DFT results

We ran r2SCAN on ErCu4Ag intermetallic (F-43m) and found that its elastic tensor component C11 is 183 GPa, its elastic tensor component C12 is 94.1 GPa and its elastic tensor component C44 is 44.2 GPa.
We ran r2SCAN on Cs2LiRhF6 (cesium lithium rhodium fluoride) (P-3m1) and found that its lowest zone-centre optic mode frequency (negative when imaginary) is 44.12 cm^-1, its ε∞ (isotropic average) is 2.414, its direction-averaged n(0) is 1.554 and its linear birefringence (e-ray index minus o-ray index) is 0.023.
We ran r2SCAN+D4 on PbFCl-type NdSeF (remark: 4f levels left out) and found that its theoretical VBM–CBM gap is 1.35 eV.
When a vacancy on the In sublattice (VIn) in InNbO4 (indium niobium oxide) (C2/m) is calculated with r2SCAN with HSE06 band edges (remark: further charges may be stable), the number of unpaired electrons (q = +2) is 1, the number of unpaired electrons (q = +1) is 2 and the number of unpaired electrons (q = -3) is 0.00.